Simulation summary

Crystal & Symmetry & System & Method & Remark & Result \\
\hline
Al3GaAsSb3 & P3m1, trigonal & -1.2% uniaxial strain along [0001] & PBEsol & - & V/N 27.5 Å^3/atom \\
HfCrP & Pnma & - & r²SCAN with spin–orbit coupling & - & MCA constant 0.78 MJ/m³; MCA energy 0.22 meV per magnetic atom \\
Pd6CuSn & P4/mmm & - & r2SCAN & - & Bader partial charge averaged over Pd sites -0.20 e; Bader partial charge averaged over Cu sites 0.29 e; Bader partial charge averaged over Sn sites 0.91 e \\
BiAsTeSe2 & R3m, rhombohedral & - & r²SCAN+rVV10 & - & first moment of the normalized bismuth partial phonon density of states 76 cm^-1; first moment of the normalized arsenic partial phonon density of states 114 cm^-1; first moment of the normalized tellurium partial phonon density of states 97 cm^-1; first moment of the normalized selenium partial phonon density of states 121 cm^-1 \\
indium metaphosphate & Cc, monoclinic & - & r2SCAN & - & peak center of the strongest Raman line 1201 cm^-1; strongest Raman peak area as % of total spectral area 13; Raman efficiency dS/dΩ of the most intense line 24 ×10⁻⁹ per cm per sr; combined scattering efficiency of all Raman-active modes 180 ×10⁻⁹ per cm per sr; mean ε∞ 2.55 \\
I-42d SiO2(100) on F-43m AlAs(110) & - & - & r²SCAN+rVV10 & - & minimum atom–atom distance between film and substrate 1.73 Å \\
Pd6MnNb & P4/mmm, tetragonal & - & r2SCAN & - & V/N 15.2 Å^3/atom \\
Fe4TiHf2Ge4 & Immm, orthorhombic & - & MACE-MPA-0 (machine-learned potential) & without LO-TO splitting & highest-frequency Γ mode without LO–TO splitting 287 cm^-1 \\
NH4Al(CO3)(OH)2 & Pnma & - & r²SCAN+rVV10 & - & elastic shear modulus 17.5 GPa; E-modulus 47.0 GPa; lateral contraction ratio ν 0.35; mass density 2.11 g/cm³; bulk modulus 43.6 GPa; elastic anisotropy index Aᵁ 5.0 \\
(111) L21 MnNi2Ge surface & - & top layer Mn, then Ni and, on the other side, top layer Ni, then Ge & r2SCAN & - & avg. surface energy γs 1.65 J/m²; mean tensile surface stress averaged over in-plane directions 2.9 N/m \\
Ir(001) coating on rutile-type GeO2(110) & - & - & r²SCAN+rVV10 & - & interfacial separation 1.78 Å \\
amorphous 49.4ZnO·17.6Ga2O3·32.9SnO2 & - & - & r²SCAN+rVV10 & a learned potential made the glass & ρ 5.80 g/cm³ \\
half-Heusler SnCoNb & - & - & r²SCAN with spin–orbit coupling & The undoped crystal's own electrons and holes change the coefficient by 10 μV/K or more up to 10¹⁹ per cm³ at 900 K, and the second set's often at heavier doping and lower temperature too. Those values hang on the gap, and on giving electrons and holes the same relaxation time. HSE06 gives these bands a gap of 1.41 eV & intrinsic σ/τ at 600 K 0.00041 ×10¹⁸ per Ω m s; intrinsic σ/τ at 900 K 0.032 ×10¹⁸ per Ω m s \\
ZnRh4Zr3 & R-3m, rhombohedral & - & r2SCAN & - & shortest Zr–Rh distance 2.70 Å; shortest Rh–Zn distance 2.82 Å \\
RbPbRhF6 & F-43m & at 6 GPa & LDA & - & me* 0.91 m₀ \\
VSnO4 & I41md & spins parallel & PBEsol+U & - & total magnetic moment per atom 0.17 μB/atom \\
Cu2Ni5Mn & I4/mmm, tetragonal & at 8 GPa & PBEsol & - & V/N 10.4 Å^3/atom \\
PdY5Te4 & I4/m, tetragonal & - & PBEsol & - & bulk modulus B 66 GPa \\
AgCl3 & R-3m, rhombohedral & - & GW (G0W0@HSE06) & - & calculated electronic band gap 2.76 eV \\
rhombohedral samarium oxyfluoride & - & V_O defect & r²SCAN with HSE06 band edges & further charges may be stable & full width at half maximum of the emission band at 300 K for hole capture at charge +1 0.75 eV \\
InNi2Zr2 & P4_2/mnm, tetragonal & - & r2SCAN & - & V/N 17.1 Å^3/atom \\
RaTiSi3O9 & P-6c2 & - & r2SCAN & - & Ti 3d PDOS per atom integrated over occupied states 1.9; Ti 3d-band center vs. VBM (occupied states) -3.44 eV; Si 3p PDOS per atom integrated over occupied states 0.9; Si 3p-band center vs. VBM (occupied states) -4.52 eV; O 2p PDOS per atom integrated over occupied states 5.1; O 2p-band center vs. VBM (occupied states) -2.73 eV \\
Ti2CaO4 & Cmcm, orthorhombic & Sb_Ti defect, 1 in 12 & PBEsol & doubtful: two programs disagree under PBEsol & substitution energy 6.27 eV \\
Fe2NiPb & P4/mmm & - & r2SCAN & - & mass density 10.82 g/cm³; average nearest-neighbor distance 2.646 Å; a 3.742 Å; lattice constant c 4.140 Å; mean bond length between the Pb site and its 12 nearest neighbours 2.742 Å \\